Computed values

We ran DFT (r2SCAN) on a random alloy of Y0.492Ho0.508N [Fm-3m] and found that its mixing energy per atom (ΔE_mix) is 1.1 meV per atom, its interaction parameter Ω is 0.009 eV per shared site, its density ρ is 8.12 g cm⁻³ and its relative excess volume V^E/V_Vegard is 0.0 %.

We ran r²SCAN + SOC on WMnIr₆ [P4/mmm] and found that its m_orb(Mn) for M ∥ c is 0.100 μ_B, its W orbital magnetic moment (spin quantization axis along [110]) is -0.010 μ_B and its Mn orbital magnetic moment (spin quantization axis along [110]) is 0.065 μ_B.

We ran vdW-DF-C09 on CaLaIr [Pnma] and found that its density of states within about 0.4 eV of the Fermi energy is 0.602 states/eV per atom.

When AgBiMoO₅ [C2/c] is calculated with hybrid DFT (HSE06), the calculated smallest direct band-gap energy Eg,dir is 1.59 eV, the bandgap calculated with spin–orbit coupling (SOC) is 1.39 eV and the calculated lowest direct energy gap with spin–orbit effects is 1.44 eV.

We ran r²SCAN+rVV10 on Ba3GdInS6 [R-3c] and found that its elastic stiffness constant C11 is 93.1 GPa, its elastic stiffness constant C12 is 34.5 GPa, its elastic stiffness constant C13 is 29.0 GPa, its elastic stiffness constant C33 is 122 GPa, its elastic stiffness constant C44 is 28.1 GPa and its elastic stiffness constant C14 is 2.8 GPa.

We ran DFT (r2SCAN) on YPdSn₃ [Cmmm] and found that its Sn 5p electron count per atom (filled states) is 2.7 and its mean energy of the filled tin 5p states measured from the Fermi level is -3.38 eV.

We ran DFT (r2SCAN) on LaNiCuIn2 [P4/nmm] and found that its La 5d electron count per atom (filled states) is 2.1, its mean energy of the filled lanthanum 5d states measured from the Fermi level is -2.09 eV, its La 4f electron count per atom (filled states) is 0.1, its mean energy of the filled lanthanum 4f states measured from the Fermi level is -1.46 eV, its Ni 3d electron count per atom (filled states) is 8.9 and its mean energy of the filled nickel 3d states measured from the Fermi level is -1.50 eV.

We ran DFT (PBEsol) on Ca₃SeC₃ [Cmmm] and found that its formation energy per atom is -0.6 eV atom⁻¹.

We ran HSE06+D3 on a sheet of MgTe [R-3m] (3 layers) and found that its average nearest-neighbour interatomic distance is 2.777 angstrom, its vertical height h between the lowest and highest atoms is 17.97 angstrom and its mean interlayer distance is 7.147 angstrom.

When NbPdGa [I4mm] is calculated with SevenNet-l3i5 (machine-learned potential), the min. optical phonon freq. at Γ (imag. as negative) is 113.8 1/cm.

When ZnSb₂O₆ [P4₂/mnm] is calculated with DFT (r2SCAN), the r2SCAN electronic dielectric constant is 4.15.

When Cu₅AgNi₂ [I4/mmm] is calculated with SevenNet-l3i5 (machine-learned potential), the second-order elastic constant C44 is 80.55 GPa, the Voigt-Reuss-Hill Poisson ratio ν_VRH is 0.348, the polycrystalline P-wave velocity is 4.967 km s⁻¹, the transverse wave speed cT in a polycrystalline solid is 2.397 km s⁻¹ and the ΘD (elastic) is 348.0 K.

When substitutional Cr on the Cu site (Cr(Cu)) in La₃Cu₃Sb₄ [I4̄3d] is calculated with r²SCAN with HSE06 band edges, the unpaired-spin count for q = 0 is 5.

When LaNiAs [P-6m2] is calculated with DFT (r2SCAN), the formation energy per atom is -1.2 eV atom⁻¹.

When the ScIn(101) surface [P4/mmm] is calculated with DFT (r2SCAN), the surface energy γ is 1.1 J/m^2.

We ran DFT (r2SCAN) on the Y₃Pt(001) surface [Pnma] (terminated by Pt over Y) and found that its mean tensile surface stress (τ11 + τ22)/2 is -0.4 N/m.